Calculated properties

Compound, Symmetry, System, Method, Remark, Result
Ga₃Au₄Ba₂Ge, P4̄m2, -, DFT (r2SCAN), -, Ba 5d contribution to N(EF) in states per eV per Ba atom 0.67; Au 5d contribution to N(EF) in states per eV per Au atom 0.12; Ga 4s contribution to N(EF) in states per eV per Ga atom 0.075; Ga 4p contribution to N(EF) in states per eV per Ga atom 0.82; Ge 4s contribution to N(EF) in states per eV per Ge atom 0.045; Ge 4p contribution to N(EF) in states per eV per Ge atom 0.48
GaB₂N₂Sb, Fmm2, with the lattice vectors of GaB₂N₂As, r²SCAN+rVV10, -, calculated VBM–CBM gap 0.28 eV
Ta₄SrBaO₁₂, P2/m, -, HISS, -, VRH shear modulus G 71.43 GPa; E_VRH 183.2 GPa; highest Γ-point phonon frequency of the simulation cell 886.7 1/cm; Poisson's ratio νH in the Hill approximation 0.282; longitudinal sound velocity vl (polycrystalline) 5.489 km/s; transverse wave speed cT in a polycrystalline solid 3.023 km/s
MgZnSe2, R3m, "-3.6% biaxial strain in the (0001) plane, other dimensions held", DFT (r2SCAN), -, "energy relative to the unstrained structure 28.69 meV per atom; average in-plane normal stress (+ tensile, − compressive) -5.574 GPa"
In₂PtPd, Fm3̄m, -, DFT (r2SCAN), -, absorptive part of the interband relative permittivity at 0.5 eV 33; absorptive part of the interband relative permittivity at 0.75 eV 7.4; absorptive part of the interband relative permittivity at 1 eV 3.8; absorptive part of the interband relative permittivity at 1.25 eV 2.5; absorptive part of the interband relative permittivity at 1.5 eV 1.7; absorptive part of the interband relative permittivity at 2 eV 5.8
CaSr₃Ba₂S₆, C2/m, -, r²SCAN+rVV10, -, formation energy from the elements -2.44 eV per atom
Pd3Ni7, C2/m, -, optPBE-vdW, -, electronic density of states near the Fermi level (within about 0.2 eV) 1.615 states/eV per atom; spin polarization near EF -78.10 %; largest single-site spin moment (m_max) 0.702 Bohr magnetons
Mn₂NiBi₂O₈, C2/m, -, r²SCAN+U+rVV10, -, density 7.37 g/cm3; formation energy ΔEcp relative to the most competing phases 33 meV per atom
Ti₂Mn₂BaO₇, Imm2, -, r²SCAN+U, -, me* (DOS) 4.0 m0; 300 K effective density of conduction-band states NC 2e+20 cm⁻³; energy separation to the next conduction band of the same spin 0.63 eV; hole eff. mass 13 m0; DOS effective mass m*_DOS (holes) 20 m0; Nv at 300 K 2.3e+21 cm⁻³
WThSi₂, Pnma, -, DFT (r2SCAN), -, net magnetization 0.00 Bohr magnetons per atom
ThPb₂O₄(001) slab, I4/mmm, against: GaAs, r²SCAN+rVV10, -, semilocal ionisation potential IP = E_vac − EV 4.49 eV; surface EA (semi-local DFT) 2.20 eV
ZnLaAs₂, P4/nmm, -, DFT (r2SCAN), -, "optical dielectric constant (real part, 633 nm) 6.4; absorptive part ε2 of the complex permittivity for 633 nm light 5.7"
AuMn₂C, R3̄m, -, DFT (r2SCAN), -, calculated band gap with SOC 0.00 eV
NbFeLi₄Po₂O₁₂, P1, -, DFT (r2SCAN), -, E_above_hull 96 meV per atom; atomization energy per atom 4.48 eV per atom; density 6.03 g/cm3; formation enthalpy with spin-orbit coupling -1.612 eV per atom
ZrPbO₄, I4₁md, conduction-band electrons, r²SCAN + SOC, -, "Seebeck coefficient (1e+18 cm⁻³ doping, 900 K) -486 μV K⁻¹; Seebeck coefficient (1e+19 cm⁻³ doping, 900 K) -291 μV K⁻¹; Seebeck coefficient (1e+20 cm⁻³ doping, 900 K) -122 μV K⁻¹"
Pa₂BaS₆, P3̄1m, -, r²SCAN+rVV10, -, E_above_hull 18 meV per atom; atomization energy per atom 5.77 eV per atom; density 4.86 g/cm3; formation enthalpy with spin-orbit coupling -1.964 eV per atom
Cs2Pb2Si2O7, P-3m1, -, DFT (r2SCAN), -, "bandgap (r2SCAN, SOC not included) 3.79 eV"
Y5Sb4P, I4/mmm, -, r²SCAN+rVV10, -, Y 4d contribution to N(EF) in states per eV per Y atom 0.13; Sb 5s contribution to N(EF) in states per eV per Sb atom 0.001; Sb 5p contribution to N(EF) in states per eV per Sb atom 0.084; P 3p contribution to N(EF) in states per eV per P atom 0.043
YPd3B, P4mm, -, DFT (r2SCAN), -, mean net atomic charge of Y from Bader analysis 1.84 e; mean net atomic charge of Pd from Bader analysis -0.62 e; mean net atomic charge of B from Bader analysis 0.02 e
Pd₅Mg₄Na, P4/mmm, -, DFT (r2SCAN), -, "CIELAB lightness 84; redness (a*) 0.00; color parameter b* 6; CIE 1976 a,b chroma 6"
Au₄Sr₂Ge₃Si(100) slab, P4̄m2, "SrAu₂GeSi-terminated, with SrAu₂Ge₂ beneath and, on the other side, SrAu₂Ge₂-terminated, with SrAu₂GeSi beneath", DFT (r2SCAN), -, averaged surface energy E_surf 0.81 J m-2; average isotropic surface stress (positive = tensile) 1.8 N/m
BeHgTe₂, Pna2₁, -, r²SCAN+rVV10, -, a-axis hole effective mass 0.54 m0; hole effective mass along b 0.59 m0; hole eff. mass (c direction) 1.0 m0
ScYLa₂S₆, P2₁/c, -, DFT (r2SCAN), -, electron Fröhlich coupling constant 2.24; electron-polaron binding energy Eb 85 meV; polaronic electron mass 1.9 m0; Fröhlich coupling constant α for holes 1.63; polaron binding energy Ep (holes) 62 meV; m* (hole polaron) 0.84 m0
Al₆Ga₃Zn₂, R3̄m, -, DFT (r2SCAN), -, "optical dielectric constant (real part, 633 nm) -55; absorptive part ε2 of the complex permittivity for 633 nm light 22"
CrPdNi4, F-43m, -, PET-OMat-S (machine-learned potential), not the ground state, V/N 12.0 Å³/atom
BaSrPd2Al4, Amm2, -, DFT (r2SCAN), -, Ba 5d contribution to N(EF) in states per eV per Ba atom 0.56; Sr 4d contribution to N(EF) in states per eV per Sr atom 0.44; Pd 4d contribution to N(EF) in states per eV per Pd atom 0.15; Al 3p contribution to N(EF) in states per eV per Al atom 0.42
C4H8ClCuOS, P21/c, -, hybrid DFT (HSE06), -, calculated minimum direct band gap 4.67 eV; calculated band gap with SOC 4.63 eV
cubic NbN(100) on top of cubic HfPdSn(100), -, -, r²SCAN+rVV10 with HSE06 band edges, this method failed a lab check: a barrier's change between two metals on one substrate, n-type Schottky barrier 0.21 eV; p-type Schottky barrier 0.38 eV
LaPdCd, P-62m, "(10-10) surface, 13.2 Å film", PET-OMat-S (machine-learned potential), -, specific surface energy 0.92 J m-2
Zn₃Cd₄MgS₈, P3m1, -, DFT (LDA), doubtful: it includes the strain energy of another functional's geometry, formation energy from the elements -0.84 eV per atom
HgAu₂SiS₃Se, Cm, -, LDA (VWN), -, calculated VBM–CBM gap 0.33 eV
CaSr₈Ba₆, R3̄, -, DFT (r2SCAN), -, bulk modulus K 10 GPa